Computed values

r²SCAN predicts that rhombohedral chromium aluminum carbide (Cr5Al2C3) (space group R-3m) has a unit-cell volume (hexagonal axes) of 325.2 Å³, a number of formula units Z of 3 and a volume per atom of 10.84 Å³.